With DFT-HSE06, we obtain for matlockite-type BaBrF (P4/nmm) a highest principal lattice thermal conductivity at room temperature from the Peierls–Boltzmann equation with the HSE06 hybrid functional of 1.97 W/(m·K). Calculations on VIn3O6 (R-3) with r2SCAN+U with independent particles and r2SCAN+U's gap yield a difference in optical absorption threshold between polarizations of 0.31 eV, an IPA optical dielectric constant of 4.65, an abs. coeff. (589 nm) of 0.54 per μm and a photovoltaic efficiency limit for an absorber thickness of 50 nm of 0.6 %. With DFT-r2SCAN, we obtain for a RhGa contact to diamond (111) an interface energy E_int of 3.67 J/m2. With DFT-r2SCAN, we obtain for PdCo5 (C2/m) (remark: metallic, and in good metals electrons carry most of the heat) a K/G of 2.25, a longitudinal wave speed c_L of 5.75 km s⁻¹, a shear wave velocity of 3.04 km s⁻¹, a Debye-averaged speed of sound of 3.40 km s⁻¹, a Debye temperature θ_D of 446 K and a minimum lattice thermal conductivity of 1.3 W/(m·K). Calculations on holes in Zr4O5N2 (I4cm) with HSE06 + spin-orbit coupling yield a thermopower at 900 K for a doping level of 1e+18 cm⁻³ of 755 μV/K, a thermopower at 900 K for a doping level of 1e+19 cm⁻³ of 557 μV/K, a thermopower at 900 K for a doping level of 1e+20 cm⁻³ of 358 μV/K and a thermopower at 900 K for a doping level of 1e+21 cm⁻³ of 156 μV/K. Calculations on the (010) surface of Cd2ZnSe3 (Cc) with r2SCAN+rVV10 yield a surface formation energy of 0.50 J/m2. With optB88-vdW, we obtain for chiolite (Al3Na5F14) a formation energy per atom of -3.47 eV atom⁻¹. In the lab, it shows a formation enthalpy of -7581.4 kJ/mol (chiolite, single crystal, 298.15 K, solid-electrolyte emf). Calculations on SnNiLa2S6 (P21/c) with r2SCAN+rVV10 yield an energy relative to the most stable decomposition products of 46 meV per atom. Calculations on Ga2Na2GeS6 (Fdd2) with DFT-r2SCAN yield a 4s orbital population per Ga atom (occupied states) of 1.0, an occupied Ga 4s band centre relative to the VBM of -7.06 eV, a 4p orbital population per Ga atom (occupied states) of 1.7, a 4s orbital population per Ge atom (occupied states) of 1.2, an occupied Ge 4s band centre relative to the VBM of -9.64 eV and a 4p orbital population per Ge atom (occupied states) of 2.1. With BEEF-vdW, we obtain for TiNbN (P4/nmm) a K_0 of 195 GPa. With DFT-r2SCAN, we obtain for Os3W (P63/mmc) a total magnetic moment per atom of 0.00 μB per atom. Calculations on Zn5MgS3Te3 (P3m1) (+0.75% uniaxial strain along [11-20]) with PET-OMAD-S+D3(BJ) (machine-learned potential) yield an E(ε) − E(0) of 0.265 meV per atom and a longitudinal stress in uniaxial tension (+) or compression (−) of 0.491 GPa. With r2SCAN+rVV10, we obtain for ZnC2O4 (P21/c) a volume of 10.0 A^3/atom. Calculations on CaIrO3-type Fe2O3 (-2.4% biaxial strain in the (010) plane) with DFT-r2SCAN yield a DOS near E_F (about ±0.2 eV) of 0.270 states/eV per atom, a spin polarization near the Fermi level of 45.01 %, a max. atomic spin moment m_s of 4.090 μ_B, an E(ε) − E(0) of 12.53 meV per atom and an avg. in-plane stress (+ = tension) of -8.509 GPa. As measured, unstrained Fe2O3 (α, corundum, R-3c) has an ordered moment of 5 μB (for Fe, approximate, neutron diffraction). Calculations on Pd5Re (Cmmm) with DFT (LDA) yield a DOS near E_F (about ±0.2 eV) of 0.939 states/eV per atom. Calculations on AgRbCsP (P21/m) with r2SCAN+rVV10 yield a distance to the convex hull of 2 meV per atom, a crystal binding energy relative to isolated atoms of 2.50 eV atom⁻¹ and a theoretical density of 4.62 g/cc.